DFT results

| formula | symmetry | case | functional | remark | result |
|---|---|---|---|---|---|
| rhombohedral AlLaS3 | R-3c, no. 167 | - | PBEsol | doubtful: the cell is unstable against strain in DFT | elastic constant C44 11.71 GPa; Poisson's ratio (Hill average) 0.400; longitudinal speed of sound in a polycrystal 5.093 km/s; transverse speed of sound in a polycrystal 2.077 km/s; elastic Debye temperature 258.1 K |
| rhombohedral AuO2Sc | R-3m, no. 166 | on the lattice of AgScO2 | SevenNet-l3i5 (machine-learned potential) | - | elastic constant C44 21.92 GPa; Poisson's ratio (Hill average) 0.365; longitudinal speed of sound in a polycrystal 4.745 km/s; transverse speed of sound in a polycrystal 2.187 km/s; elastic Debye temperature 302.8 K |
| tetragonal Ni2PdSc3 | P4/mmm, no. 123 | - | MACE-MPA-0 (machine-learned potential) | - | elastic constant C44 40.88 GPa; Poisson's ratio (Hill average) 0.325; longitudinal speed of sound in a polycrystal 5.247 km/s; transverse speed of sound in a polycrystal 2.674 km/s; elastic Debye temperature 349.2 K |
| ZrAgGe | I4/mmm | - | PET-OMat-S (machine-learned potential) | - | elastic constant C44 44.40 GPa; Poisson's ratio (Hill average) 0.281; longitudinal speed of sound in a polycrystal 4.760 km/s; transverse speed of sound in a polycrystal 2.627 km/s; elastic Debye temperature 328.1 K |
| CaMgAgLa | F-43m | - | r2SCAN | - | elastic constant C44 22.61 GPa; Poisson's ratio (Hill average) 0.295; longitudinal speed of sound in a polycrystal 3.708 km/s; transverse speed of sound in a polycrystal 2.000 km/s; elastic Debye temperature 217.4 K |
| rhombohedral P2Rb4Zn | R-3m, no. 166 | - | MACE-MPA-0 (machine-learned potential) | - | elastic constant C44 3.71 GPa; Poisson's ratio (Hill average) 0.318; longitudinal speed of sound in a polycrystal 2.894 km/s; transverse speed of sound in a polycrystal 1.496 km/s; elastic Debye temperature 147.0 K |
| tetragonal hafnium diantimonide (HfSb2) | P4/nmm, no. 129 | - | PET-MAD-S 1.6 (machine-learned potential) | - | elastic constant C44 34.42 GPa; Poisson's ratio (Hill average) 0.305; longitudinal speed of sound in a polycrystal 3.860 km/s; transverse speed of sound in a polycrystal 2.046 km/s; elastic Debye temperature 235.3 K |
| BaMnP | P4/nmm | - | SevenNet-0 (machine-learned potential) | - | elastic constant C44 3.13 GPa; Poisson's ratio (Hill average) 0.292 |
| Sc2TaNbGe2 | P-4m2 | - | MACE-MPA-0 (machine-learned potential) | doubtful: the cell is unstable against strain in DFT | elastic constant C44 58.77 GPa; Poisson's ratio (Hill average) 0.374 |
| tetragonal Al3NbRh2 | P4/mmm, no. 123 | - | PET-OMat-S (machine-learned potential) | - | elastic constant C44 107.4 GPa; Poisson's ratio (Hill average) 0.281; longitudinal speed of sound in a polycrystal 6.269 km/s; transverse speed of sound in a polycrystal 3.460 km/s; elastic Debye temperature 469.1 K |